crystal	symmetry	theory	remark	spin polarization near the Fermi level [%]	maximum site-projected spin moment [Bohr magnetons]
iron gallium selenide Fe2Ga2Se5	P-3m1	r2SCAN+rVV10	not the ground state	-90.53	3.563
La2Rh4FeAs3	P-4m2	r2SCAN	doubtful	-27.06	3.062